Compound  Symmetry  Theory  Result
Rb2AgTaS4  Fddd  r²SCAN+rVV10  average on-site force constant of Rb 26 N/m; average on-site force constant of Ag 67 N/m; average on-site force constant of Ta 446 N/m; average on-site force constant of S 135 N/m
tetragonal Ba5B4TeO14  P4/mnc  r2SCAN meta-GGA  average on-site force constant of Ba 106 N/m; average on-site force constant of B 600 N/m; average on-site force constant of Te 710 N/m; average on-site force constant of O 280 N/m
half-Heusler RhZrSb  -  r2SCAN meta-GGA  average on-site force constant of Zr 185 N/m; average on-site force constant of Rh 177 N/m; average on-site force constant of Sb 177 N/m
monoclinic ZrPbSr2O6  P21/c  r2SCAN meta-GGA  average on-site force constant of Sr 107 N/m; average on-site force constant of Pb 353 N/m; average on-site force constant of Zr 338 N/m; average on-site force constant of O 152 N/m
monoclinic SnHgCu2Te3S  Cm  r²SCAN+rVV10  average on-site force constant of Cu 64 N/m; average on-site force constant of Hg 63 N/m; average on-site force constant of Sn 151 N/m; average on-site force constant of Te 117 N/m; average on-site force constant of S 124 N/m
monoclinic PdK2F4  C2/m  r2SCAN meta-GGA  average on-site force constant of K 47 N/m; average on-site force constant of Pd 394 N/m; average on-site force constant of F 110 N/m
Ba3AlP3  Cmce  r²SCAN+rVV10  average on-site force constant of Ba 62 N/m; average on-site force constant of Al 152 N/m; average on-site force constant of P 92 N/m
hexagonal LaSiO3F  P-62c  r2SCAN meta-GGA  average on-site force constant of La 200 N/m; average on-site force constant of Si 741 N/m; average on-site force constant of O 308 N/m; average on-site force constant of F 90 N/m
rhombohedral PbCsF3  R3c  r2SCAN meta-GGA  average on-site force constant of Cs 30 N/m; average on-site force constant of Pb 127 N/m; average on-site force constant of F 43 N/m
orthorhombic HfO2  Pbca  r2SCAN meta-GGA  average on-site force constant of Hf 374 N/m; average on-site force constant of O 230 N/m
rhombohedral Ba3GaB3O9  R-3  r2SCAN meta-GGA  average on-site force constant of Ba 117 N/m; average on-site force constant of Ga 239 N/m; average on-site force constant of B 592 N/m; average on-site force constant of O 291 N/m
monoclinic Al2GaP3  Cc  r2SCAN meta-GGA  average on-site force constant of Ga 166 N/m; average on-site force constant of Al 182 N/m; average on-site force constant of P 201 N/m
C4H13NO6P2Zn  P-1  r²SCAN+rVV10  average on-site force constant of N 1011 N/m; average on-site force constant of H 232 N/m; average on-site force constant of Zn 204 N/m; average on-site force constant of C 771 N/m; average on-site force constant of P 959 N/m; average on-site force constant of O 361 N/m
tetragonal CuZrGeAs  P4/nmm  r2SCAN meta-GGA  average on-site force constant of Zr 169 N/m; average on-site force constant of Cu 74 N/m; average on-site force constant of Ge 137 N/m; average on-site force constant of As 156 N/m
PbTi2C MAX phase  -  r2SCAN meta-GGA  average on-site force constant of Ti 199 N/m; average on-site force constant of Pb 118 N/m; average on-site force constant of C 219 N/m
rhombohedral CuGeAsS  R3m  r2SCAN meta-GGA  average on-site force constant of Cu 71 N/m; average on-site force constant of Ge 200 N/m; average on-site force constant of As 168 N/m; average on-site force constant of S 154 N/m
TlHg5Cl11  C2/m  r²SCAN+rVV10  average on-site force constant of Tl 14 N/m; average on-site force constant of Hg 137 N/m; average on-site force constant of Cl 75 N/m
tetragonal GaMn2Ge  I4mm  r2SCAN meta-GGA  average on-site force constant of Mn 115 N/m; average on-site force constant of Ga 99 N/m; average on-site force constant of Ge 112 N/m
SrGaPO  P63mc  r2SCAN meta-GGA  average on-site force constant of Sr 116 N/m; average on-site force constant of Ga 195 N/m; average on-site force constant of P 148 N/m; average on-site force constant of O 168 N/m
In2Si2O7  Fd-3m  r2SCAN meta-GGA  average on-site force constant of In 272 N/m; average on-site force constant of Si 440 N/m; average on-site force constant of O 294 N/m
rhombohedral TbTlSe2  R-3m  r²SCAN+rVV10  average on-site force constant of Tl 26 N/m; average on-site force constant of Tb 116 N/m; average on-site force constant of Se 84 N/m
tetragonal AlTlSe2  I4/mcm  r²SCAN+rVV10  average on-site force constant of Tl 30 N/m; average on-site force constant of Al 162 N/m; average on-site force constant of Se 111 N/m
hexagonal MoSeS  P-6m2  r²SCAN+rVV10  average on-site force constant of Mo 383 N/m; average on-site force constant of Se 199 N/m; average on-site force constant of S 197 N/m
tetragonal ZnPr2BaO5  I4/mcm  r2SCAN meta-GGA  average on-site force constant of Ba 90 N/m; average on-site force constant of Pr 217 N/m; average on-site force constant of Zn 202 N/m; average on-site force constant of O 136 N/m
CsPdCl3  Ibam  r²SCAN+rVV10  average on-site force constant of Cs 29 N/m; average on-site force constant of Pd 227 N/m; average on-site force constant of Cl 89 N/m
triclinic V4CoCuO12  P1  r²SCAN+U  average on-site force constant of Cu 155 N/m; average on-site force constant of Co 164 N/m; average on-site force constant of V 739 N/m; average on-site force constant of O 249 N/m
LiAsO3  C2/c  r2SCAN meta-GGA  average on-site force constant of Li 58 N/m; average on-site force constant of As 777 N/m; average on-site force constant of O 285 N/m
monoclinic Sb3O4F  P21/c  r2SCAN meta-GGA  average on-site force constant of Sb 306 N/m; average on-site force constant of O 204 N/m; average on-site force constant of F 77 N/m
cubic In7GeIrO8  F-43m  r2SCAN meta-GGA  average on-site force constant of In 181 N/m; average on-site force constant of Ge 503 N/m; average on-site force constant of Ir 376 N/m; average on-site force constant of O 175 N/m
cubic GaRuMoLi  F-43m  r2SCAN meta-GGA  average on-site force constant of Li 79 N/m; average on-site force constant of Mo 234 N/m; average on-site force constant of Ru 229 N/m; average on-site force constant of Ga 143 N/m
monoclinic FeCoGe2O6  C2/c  r²SCAN+U  average on-site force constant of Co 164 N/m; average on-site force constant of Fe 170 N/m; average on-site force constant of Ge 555 N/m; average on-site force constant of O 253 N/m